Calculated properties

amorphous Ge24As14Se62
functional: r2SCAN with HSE06's shift
remark: a learned potential made the glass
n(1550 nm): 2.635

germanium-tellurium-sulfur glass (43 at.% Ge, 36 at.% Te and 21 at.% S)
functional: r2SCAN with HSE06's shift
remark: a learned potential made the glass
n(1550 nm): 3.739

amorphous As31Se69
functional: r2SCAN with HSE06's shift
remark: a learned potential made the glass
n(1550 nm): 2.814

silicon-arsenic-selenium-sulfur glass (25 at.% Si, 28 at.% As, 28 at.% Se and 19 at.% S)
functional: r2SCAN with HSE06's shift
remark: a learned potential made the glass
n(1550 nm): 2.408